DFT results

Crystal  Space group  Theory  Result
magnesium metaborate (MgB2O4)  C2/c, monoclinic  r2SCAN  unit cell volume 219.0 Å³; number of formula units Z 4; volume per atom 7.820 Å³
Mg2MnPd4Sb  R-3m, rhombohedral  r2SCAN  unit cell volume (hexagonal axes) 389.0 Å³; number of formula units Z 3